Computed values

AM05 gives Be4Se3O [#215] (fixed Be4S3O cell) (remark: without LO-TO splitting) a top optical phonon of 747 cm-1. r2SCAN meta-GGA gives the (10-14) surface of Ti3MoFe8 [R3m] a surface energy of 2.7 J/m2.